When In4AsP3 (Amm2) is calculated with r2SCAN+rVV10, the G-modulus is 32 GPa and the Young's modulus E is 84 GPa.
When BiInPb₃ (P2₁/m) is calculated with r2SCAN+rVV10, the G-modulus is 9 GPa and the Young's modulus E is 24 GPa.
When Cu₂O₅Y₂ (C2/m) is calculated with r2SCAN, the G-modulus is 62.5 GPa, the Young's modulus E is 164 GPa, the Poisson's ratio ν is 0.31, the crystal density is 5.85 g/cm3, the bulk modulus of elasticity is 134 GPa and the A_U is 2.6.
We ran r2SCAN on Co₆LiP₄ (P6̄m2) and found that its G-modulus is 111 GPa, its Young's modulus E is 284 GPa, its Poisson's ratio ν is 0.27, its crystal density is 6.67 g/cm3, its bulk modulus of elasticity is 209 GPa and its A_U is 0.14.
We ran r2SCAN on SrMgSi (P4/nmm) and found that its G-modulus is 34.3 GPa, its Young's modulus E is 82.2 GPa, its Poisson's ratio ν is 0.20, its crystal density is 3.00 g/cm3, its bulk modulus of elasticity is 45.3 GPa and its A_U is 0.25.
We ran r2SCAN on BaMg₂Sr₂ (P4/mbm) and found that its G-modulus is 7.6 GPa, its Young's modulus E is 19.6 GPa, its Poisson's ratio ν is 0.30, its crystal density is 2.70 g/cm3, its bulk modulus of elasticity is 16.0 GPa and its A_U is 2.8.
We ran r2SCAN+rVV10 on HfN₄Sc₃ (Cmmm) and found that its G-modulus is 184 GPa and its Young's modulus E is 438 GPa.
When ZrTaMn2 (P4/mmm) is calculated with r2SCAN, the G-modulus is 80.1 GPa, the Young's modulus E is 211 GPa, the Poisson's ratio ν is 0.32, the crystal density is 10.5 g/cm3, the bulk modulus of elasticity is 190 GPa and the A_U is 0.80.
When AgBaPdSr (Amm2) is calculated with r2SCAN, the G-modulus is 15.6 GPa, the Young's modulus E is 40.3 GPa, the Poisson's ratio ν is 0.29, the crystal density is 5.83 g/cm3, the bulk modulus of elasticity is 31.6 GPa and the A_U is 0.32.
When rock salt scandium antimonide is calculated with r2SCAN+rVV10, the G-modulus is 42 GPa and the Young's modulus E is 106 GPa.
We ran r2SCAN on CoNi₃Pt₂ (P2/m) and found that its G-modulus is 96 GPa and its Young's modulus E is 250 GPa.
When Co₃Mn₂Si (P6₃/mmc) is calculated with r2SCAN, the G-modulus is 84 GPa and the Young's modulus E is 216 GPa.
When ordered InAs₀.₇₅P₀.₂₅ (P4̄3m) is calculated with r2SCAN+rVV10, the G-modulus is 29.8 GPa, the Young's modulus E is 77.1 GPa, the Poisson's ratio ν is 0.29, the crystal density is 5.41 g/cm3, the bulk modulus of elasticity is 62.6 GPa and the A_U is 0.69.
When Ca₂O₈Ta₂V (C2/c) is calculated with r2SCAN+U, the G-modulus is 50.3 GPa, the Young's modulus E is 134 GPa, the Poisson's ratio ν is 0.33, the crystal density is 6.44 g/cm3, the bulk modulus of elasticity is 123 GPa and the A_U is 0.97.
When GaLa₂NiSi₂ (Pmm2) is calculated with r2SCAN, the G-modulus is 50 GPa and the Young's modulus E is 125 GPa.
We ran r2SCAN on PuNi3-type Fe₃Th (R3̄m) and found that its G-modulus is 46.9 GPa, its Young's modulus E is 123 GPa, its Poisson's ratio ν is 0.31, its crystal density is 10.1 g/cm3, its bulk modulus of elasticity is 108 GPa and its A_U is 0.27.
When La₃NP (P2₁/m) is calculated with r2SCAN+rVV10, the G-modulus is 21.1 GPa, the Young's modulus E is 53.8 GPa, the Poisson's ratio ν is 0.28, the crystal density is 5.08 g/cm3, the bulk modulus of elasticity is 38.9 GPa and the A_U is 0.59.
When MgCdS2 (P-4m2) is calculated with r2SCAN, the G-modulus is 18.9 GPa, the Young's modulus E is 51.3 GPa, the Poisson's ratio ν is 0.36, the crystal density is 3.47 g/cm3, the bulk modulus of elasticity is 60.0 GPa and the A_U is 1.4.
When Al₆FeIr₅ (Cmmm) is calculated with r2SCAN, the G-modulus is 146 GPa and the Young's modulus E is 365 GPa.